DFT results

When Al4SiC4 (space group Pnma, No. 62) is calculated with r2SCAN, averaged at 300 K, over all directions, the avg. mh* is 1.38 m0.